Computed values

silver mercury tin selenide Ag₄Hg₃Sn₂Se₉ [#1], p-type transport; r2SCAN + spin-orbit coupling (remark: The undoped crystal's own electrons and holes change the coefficient by 10 μV/K or more up to 10¹⁸ per cm³ at 600 K and up to 10¹⁹ at 900 K, and the second set's often at heavier doping and lower temperature too. Those values, of which some even have their sign reversed, hang on the gap, and on giving electrons and holes the same relaxation time. r2SCAN usually makes a gap too narrow. HSE06 gives these bands a gap of 0.95 eV); maximum power factor per unit relaxation time (PF/τ) at 300 K 5.8 ×10¹⁰ W/(m K² s); maximum power factor per unit relaxation time (PF/τ) at 600 K 15 ×10¹⁰ W/(m K² s); maximum power factor per unit relaxation time (PF/τ) at 900 K 22 ×10¹⁰ W/(m K² s)
strontium scandium oxide Sr₃Sc₂O₆ [#139], p-type transport; HSE06 + spin-orbit coupling; maximum power factor per unit relaxation time (PF/τ) at 300 K 6.0 ×10¹⁰ W/(m K² s); maximum power factor per unit relaxation time (PF/τ) at 600 K 15 ×10¹⁰ W/(m K² s); maximum power factor per unit relaxation time (PF/τ) at 900 K 29 ×10¹⁰ W/(m K² s)
strontium calcium titanium oxide Sr₃CaTi₄O₁₂ [#5], electron carriers; HSE06 + spin-orbit coupling; maximum power factor per unit relaxation time (PF/τ) at 300 K 27 ×10¹⁰ W/(m K² s); maximum power factor per unit relaxation time (PF/τ) at 600 K 66 ×10¹⁰ W/(m K² s); maximum power factor per unit relaxation time (PF/τ) at 900 K 95 ×10¹⁰ W/(m K² s)
Ba3Bi2O8 [R-3m], electrons; r2SCAN + spin-orbit coupling; maximum power factor per unit relaxation time (PF/τ) at 300 K 2.5 ×10¹⁰ W/(m K² s); maximum power factor per unit relaxation time (PF/τ) at 600 K 6.7 ×10¹⁰ W/(m K² s); maximum power factor per unit relaxation time (PF/τ) at 900 K 12 ×10¹⁰ W/(m K² s)
CdIn₄As₄S [#160], p-type transport; HSE06 + spin-orbit coupling; maximum power factor per unit relaxation time (PF/τ) at 300 K 2.6 ×10¹⁰ W/(m K² s); maximum power factor per unit relaxation time (PF/τ) at 600 K 8.6 ×10¹⁰ W/(m K² s)
barium gold antimonide Ba₂AuSb [#225], electron carriers; HSE06 + spin-orbit coupling; maximum power factor per unit relaxation time (PF/τ) at 300 K 20 ×10¹⁰ W/(m K² s); maximum power factor per unit relaxation time (PF/τ) at 600 K 53 ×10¹⁰ W/(m K² s); maximum power factor per unit relaxation time (PF/τ) at 900 K 83 ×10¹⁰ W/(m K² s)
Ge₂Se₃S [#8], p-type transport; HSE06 + spin-orbit coupling; maximum power factor per unit relaxation time (PF/τ) at 300 K 15 ×10¹⁰ W/(m K² s); maximum power factor per unit relaxation time (PF/τ) at 600 K 31 ×10¹⁰ W/(m K² s); maximum power factor per unit relaxation time (PF/τ) at 900 K 37 ×10¹⁰ W/(m K² s)
calcium silver tantalum oxide Ca₂Ag₃TaO₆ [#12], electron carriers; HSE06 + spin-orbit coupling; maximum power factor per unit relaxation time (PF/τ) for Seebeck magnitudes ≥ 100 μV/K at 900 K 24 ×10¹⁰ W/(m K² s)
SrNiF6 [R-3m], electrons; r2SCAN+U + spin-orbit coupling; maximum power factor per unit relaxation time (PF/τ) at 300 K 47 ×10¹⁰ W/(m K² s); maximum power factor per unit relaxation time (PF/τ) at 600 K 54 ×10¹⁰ W/(m K² s); maximum power factor per unit relaxation time (PF/τ) at 900 K 52 ×10¹⁰ W/(m K² s)
cesium ytterbium bromide CsYbBr₃ [#221], p-type transport; HSE06 + spin-orbit coupling (remark: The holes are so heavy that they may hop rather than move in bands, which the calculation assumes); maximum power factor per unit relaxation time (PF/τ) at 300 K 6.5 ×10¹⁰ W/(m K² s); maximum power factor per unit relaxation time (PF/τ) at 600 K 4.1 ×10¹⁰ W/(m K² s); maximum power factor per unit relaxation time (PF/τ) at 900 K 2.8 ×10¹⁰ W/(m K² s)
LiH₂C₅O₄ [#2], p-type transport; r2SCAN + spin-orbit coupling (remark: The holes are so heavy that they may hop rather than move in bands, which the calculation assumes); maximum power factor per unit relaxation time (PF/τ) at 300 K 5.7 ×10¹⁰ W/(m K² s); maximum power factor per unit relaxation time (PF/τ) at 600 K 6.2 ×10¹⁰ W/(m K² s); maximum power factor per unit relaxation time (PF/τ) at 900 K 5.9 ×10¹⁰ W/(m K² s)
Zn₃Se₂S [#9], p-type transport; r2SCAN + spin-orbit coupling; maximum power factor per unit relaxation time (PF/τ) at 300 K 8.9 ×10¹⁰ W/(m K² s); maximum power factor per unit relaxation time (PF/τ) at 600 K 31 ×10¹⁰ W/(m K² s); maximum power factor per unit relaxation time (PF/τ) at 900 K 56 ×10¹⁰ W/(m K² s)
SrCaYBiO₆ [#2], electron carriers; r2SCAN + spin-orbit coupling; maximum power factor per unit relaxation time (PF/τ) at 300 K 8.6 ×10¹⁰ W/(m K² s); maximum power factor per unit relaxation time (PF/τ) at 600 K 27 ×10¹⁰ W/(m K² s); maximum power factor per unit relaxation time (PF/τ) at 900 K 43 ×10¹⁰ W/(m K² s)
Ga₄GeSb₂Se [#121], electron carriers; HSE06 + spin-orbit coupling; maximum power factor per unit relaxation time (PF/τ) at 300 K 4.1 ×10¹⁰ W/(m K² s); maximum power factor per unit relaxation time (PF/τ) at 600 K 13 ×10¹⁰ W/(m K² s); maximum power factor per unit relaxation time (PF/τ) at 900 K 28 ×10¹⁰ W/(m K² s)
SrNb2O3(PO4)2 [R-3m], electrons; HSE06 + spin-orbit coupling; maximum power factor per unit relaxation time (PF/τ) at 300 K 29 ×10¹⁰ W/(m K² s); maximum power factor per unit relaxation time (PF/τ) at 600 K 62 ×10¹⁰ W/(m K² s); maximum power factor per unit relaxation time (PF/τ) at 900 K 86 ×10¹⁰ W/(m K² s)
magnesium zinc oxide MgZn₂O₃ [#164], p-type transport; HSE06 + spin-orbit coupling; maximum power factor per unit relaxation time (PF/τ) at 300 K 39 ×10¹⁰ W/(m K² s); maximum power factor per unit relaxation time (PF/τ) at 600 K 110 ×10¹⁰ W/(m K² s); maximum power factor per unit relaxation time (PF/τ) at 900 K 140 ×10¹⁰ W/(m K² s)
CuGaTeSe [#9], electron carriers; r2SCAN + spin-orbit coupling (remark: The undoped crystal's own electrons and holes change the coefficient by 10 μV/K or more up to 10¹⁸ per cm³ at 900 K, and the second set's often at heavier doping and lower temperature too. Those values hang on the gap, and on giving electrons and holes the same relaxation time. r2SCAN usually makes a gap too narrow. HSE06 gives these bands a gap of 1.26 eV); maximum power factor per unit relaxation time (PF/τ) at 300 K 5.7 ×10¹⁰ W/(m K² s); maximum power factor per unit relaxation time (PF/τ) at 600 K 22 ×10¹⁰ W/(m K² s); maximum power factor per unit relaxation time (PF/τ) at 900 K 45 ×10¹⁰ W/(m K² s)
Pt5AlP [P4/mmm], electrons; r2SCAN + spin-orbit coupling (remark: The undoped crystal's own electrons and holes change the coefficient by 10 μV/K or more up to 10²¹ per cm³ at 300 K, up to 10²¹ at 600 K and up to 10²¹ at 900 K, and the second set's often at heavier doping and lower temperature too. Those values hang on the overlap, and on giving electrons and holes the same relaxation time. r2SCAN can close a real gap. HSE06 gives these bands no gap); maximum power factor per unit relaxation time (PF/τ) at 300 K 0.75 ×10¹⁰ W/(m K² s); maximum power factor per unit relaxation time (PF/τ) at 600 K 2.4 ×10¹⁰ W/(m K² s); maximum power factor per unit relaxation time (PF/τ) at 900 K 4.7 ×10¹⁰ W/(m K² s)
orthorhombic BaGeO₃, p-type transport; HSE06 + spin-orbit coupling (remark: The holes are so heavy that they may hop rather than move in bands, which the calculation assumes); maximum power factor per unit relaxation time (PF/τ) at 300 K 15 ×10¹⁰ W/(m K² s); maximum power factor per unit relaxation time (PF/τ) at 900 K 15 ×10¹⁰ W/(m K² s)